Computed values

crystal, symmetry, functional, lowest ω_opt(Γ) (< 0 if imaginary) [cm^-1]
orthorhombic AgCuSn, Amm2, GGA-PBEsol, 23.12